First-principles data

1. Fm-3m HfB12(111)/P6_3/mmc K3Bi(0001) interface: r2SCAN+rVV10 minimum interfacial distance 2.82 angstrom